hybrid DFT (HSE06) predicts that Zr₄Se₃S (C2) has a conventional cell volume of 307.5 Å³, a number of formula units Z of 2 and a volume per atom of 19.22 Å³.